Simulation summary

BiCu3Ni4O12 in Im-3
functional: r2SCAN+U
unit cell volume (40 atoms): 378.8 Å³
volume per atom: 9.470 Å³

MnRhO4 in P21
functional: r2SCAN+D3(BJ)
remark: doubtful
unit cell volume: 133.6 Å³
number of atoms in the cell: 12

tetragonal HfSnO<sub>4</sub> in P-4m2
functional: vdW-DF-cx
unit cell volume (6 atoms): 67.51 Å³

tetragonal lanthanum oxytelluride in I4/mmm
functional: AM05
unit cell volume: 217.3 Å³
number of atoms in the cell: 10

monoclinic ordered CsI<sub>0.5</sub>Br<sub>1.5</sub> in Cm
functional: PET-OMAD-S (machine-learned potential)
unit cell volume (12 atoms): 558.8 Å³

tetragonal Cs<sub>2</sub>HfCl<sub>4</sub>Br<sub>2</sub> in I4/mmm
functional: PET-OMAD-S (machine-learned potential)
unit cell volume (Z = 2): 577.9 Å³

orthorhombic Be<sub>3</sub>P<sub>4</sub> in C222<sub>1</sub>
functional: r2SCAN+rVV10
unit cell volume: 434.0 Å³
number of formula units Z: 4
volume per atom: 15.50 Å³

cubic barium chloride in Fm-3m
functional: rSCAN
unit cell volume: 392.5 Å³
number of formula units Z: 4

cubic strontium selenide in Fm-3m
functional: LDA
unit cell volume (Z = 4): 230.9 Å³
volume per atom: 28.86 Å³

tetragonal Zn<sub>2</sub>BiI in P4/mmm
functional: PBEsol
unit cell volume (4 atoms): 99.62 Å³
volume per atom: 24.91 Å³

tetragonal Li<sub>6</sub>MnO<sub>4</sub> in P-42m
functional: r2SCAN+U
unit cell volume: 101.6 Å³
number of atoms in the cell: 11

monoclinic Sr<sub>2</sub>LaMn<sub>3</sub>O<sub>9</sub> in C2/m
functional: PBE+U
unit cell volume: 709.8 Å³
number of formula units Z: 4

orthorhombic Ag<sub>3</sub>Au<sub>5</sub>Al<sub>6</sub> in Amm2
functional: r2SCAN
unit cell volume: 460.4 Å³
number of atoms in the cell: 28

monoclinic Mg<sub>6</sub>PdIn<sub>3</sub> in P2<sub>1</sub>/m
functional: r2SCAN+rVV10
unit cell volume (Z = 2): 416.6 Å³

tetragonal MgZn<sub>4</sub>Te<sub>5</sub> in I-4
functional: r2SCAN
unit cell volume: 591.6 Å³
number of formula units Z: 2

HgSe2 in Pa-3
functional: PBE
unit cell volume: 324.2 Å³
number of formula units Z: 4

tetragonal NbV<sub>4</sub>Si<sub>3</sub> in I4/mcm
functional: PET-OMAD-S (machine-learned potential)
unit cell volume (Z = 4): 428.9 Å³

SrAu2InAl in P4/nmm
functional: r2SCAN
unit cell volume (10 atoms): 229.0 Å³
volume per atom: 22.90 Å³

RbO3Cl in R3m
functional: PET-OMat-S (machine-learned potential)
unit cell volume (hexagonal axes, Z = 3): 301.9 Å³

rhombohedral Al<sub>7</sub>B<sub>18</sub> in R-3m
functional: r2SCAN
unit cell volume (hexagonal axes): 663.0 Å³
number of formula units Z: 3

tetragonal Lu<sub>2</sub>Mn<sub>5</sub>Ga<sub>9</sub> in I4/mmm
functional: PBE
unit cell volume: 508.2 Å³
number of atoms in the cell: 32
volume per atom: 15.88 Å³

MgZnCl4 in Cmmm
functional: PBE
unit cell volume: 267.5 Å³
number of atoms in the cell: 12
volume per atom: 22.29 Å³

SbGaSe2Te in Cm
functional: r2SCAN+D3(BJ)
unit cell volume: 281.7 Å³
number of atoms in the cell: 10
volume per atom: 28.17 Å³

tetragonal ditantalum boride in I4/mcm
functional: r2SCAN
unit cell volume (Z = 4): 163.0 Å³
volume per atom: 13.58 Å³